Calculated properties

With DFT (r2SCAN), we obtain for monoclinic Mg2GaAlO5 (space group Cc) a density ρ of 4.14 g/cc and a cohesive energy per atom of 5.43 eV atom⁻¹.